DFT results

Task: estimate the r²SCAN+SOC result for hole carriers in orthorhombic AISe (remark: The undoped crystal's own electrons and holes change the coefficient by 10 μV/K or more up to 10¹⁸ per cm³ at 600 K and up to 10¹⁹ at 900 K, and the second set's often at heavier doping and lower temperature too. Those values, of which some even have their sign reversed, hang on the gap, and on giving electrons and holes the same relaxation time. r2SCAN usually makes a gap too narrow. HSE06 gives these bands a gap of 0.99 eV).
Answer: highest power factor over relaxation time (with a coefficient of at least 100 microvolt per K, 300 K) 5.0 ×10¹⁰ W/(m K² s)

Task: estimate the r²SCAN, against HSE06's band edges result for a Ni_Ge center in Ag2CdGeS4 (Pna2_1, #33).
Answer: defect's donor level, below the conduction-band bottom 1.58 eV, defect's acceptor level, above the valence-band top 0.88 eV and defect's deepest level, from the nearer band edge 0.88 eV